DFT results

When tetragonal ordered ScGa₀.₅Al₀.₅ [P4/mmm, no. 123] is calculated with r2SCAN meta-GGA, the bulk modulus B is 82 GPa.
When La3MnFeS7 [P63] is calculated with r2SCAN meta-GGA, the Fe 3d-band center vs. VBM (occupied states) is -3.99 eV, the occupation n_3p per S atom is 4.8 and the S 3p-band center vs. VBM (occupied states) is -2.48 eV.
When γ-germanium(II) selenide [P6₃mc, no. 186] is calculated with r2SCAN+rVV10 shifted to the HSE06 gap, the static refractive index n(0) is 4.12, the ion-clamped dielectric constant is 17.0, the real part of the complex refractive index at 589 nm is 4.26, the long-wavelength birefringence is 0.777, the birefringence value (Δn) at λ = 589 nm is 0.151 and the direct-transition absorption onset at α = 1 × 10⁴ cm⁻¹ is 0.83 eV. When GeSe (Pnma) is measured, the refractive index is 4.25 (at 589 nm).
When trigonal Ca₂MgO₃ [P3̄m1, no. 164] is calculated with r2SCAN meta-GGA, the bulk/shear modulus ratio is 1.55, the longitudinal wave velocity is 8.34 km s⁻¹, the speed of sound (transverse waves) is 4.91 km s⁻¹, the average elastic wave velocity vm is 5.44 km s⁻¹, the Debye temperature θD is 703 K and the lower limit of lattice thermal conductivity is 1.9 W m-1 K-1.
When orthorhombic Ag₅Al₂Sr [Immm, no. 71] is calculated with r2SCAN meta-GGA, the σ_abs/V for a small spherical nanoparticle in water at λ = 400–700 nm is 34 μm²/μm³ and the σ_abs/V for a small spherical nanoparticle in water at λ = 700–1350 nm is 2.8 μm²/μm³.
When tetragonal AlCaFGe [P4/nmm, no. 129] (absolute temperature 600 K) is calculated with r2SCAN meta-GGA, the 100 × F_cubic/F_harmonic at classical thermal displacements is 28, the percent 4-phonon contribution to τ⁻¹ of heat-carrying phonons is 17 and the percent of lattice heat conduction due to interband phonon tunneling is 9.
When monoclinic Au₂Ba₂Mg₃ [C2/m, no. 12] is calculated with r2SCAN meta-GGA, the Fermi-level DOS including spin-orbit effects is 0.63 per eV per atom.
When a TaSe₂ contact to 1L MoS₂ is calculated with r2SCAN+rVV10, the work per unit area to rigidly separate the interface is 0.301 J m-2, the interface distance d is 3.37 Å, the contact work function is 5.62 eV and the shift of the vacuum level caused by the 2D overlayer is -0.0662 eV.
We ran r2SCAN meta-GGA on hexagonal CeCuIn [P6̄2m, no. 189] and found that its magnetic moment is 0.00 Bohr magnetons per atom.
When Cu3BrF4 [C2/c] is calculated with r2SCAN meta-GGA, the dNN(Cu–F) is 1.93 Å and the dNN(Cu–Br) is 2.41 Å.
When Pm-3m ScAl3(100) on I4/mmm SnF4(001) is calculated with r2SCAN+rVV10 with HSE06 band edges (remark: this method failed a lab check: a barrier's change between two metals on one substrate), the electron barrier height is 0.00975 eV and the hole barrier height is 5.53 eV.
We ran r2SCAN meta-GGA on MoNi2Rh2 [C2/m] and found that its computed bandgap is 0.00 eV.
We ran r2SCAN with HSE06 band edges on Sr on Y's site in SrY2O4 [Pnma] (site 4c at 0.08 0.25 0.39, in the growth that favours it most) (remark: further charges may be stable) and found that its formation energy at the VBM for charge state +1 is 1.41 eV, its formation energy at the VBM for charge state 0 is 1.35 eV and its formation energy at the VBM for charge state -1 is 2.39 eV.
We ran r2SCAN meta-GGA on monoclinic AuNi₂Pt₆ [C2/m, no. 12] and found that its plasma frequency ωp is 5.72 eV, its vF,rms is 5.40 ×10⁵ m/s, its ρ0λ product is 8.88 ×10⁻¹⁶ Ω m², its minimum plasma energy ħω_p is 2.05 eV, its maximum plasma frequency is 7.28 eV and its ρλ along the most favorable axis is 5.56 ×10⁻¹⁶ Ω m².
We ran r2SCAN with HSE06 band edges on ZnO(0001̄) with a PdZn overlayer (remark: this method failed its lab check) and found that its electron barrier height is -0.21 eV and its hole barrier height is 2.71 eV.
We ran HSE06 + SOC on n-type conduction in orthorhombic Cs₂Te (dicesium telluride) [Pnma, no. 62] and found that its highest power factor normalised by the relaxation time at 300 K is 2.1 ×10¹⁰ W/(m K² s), its highest power factor normalised by the relaxation time at 600 K is 6.4 ×10¹⁰ W/(m K² s) and its highest power factor normalised by the relaxation time at 900 K is 12 ×10¹⁰ W/(m K² s).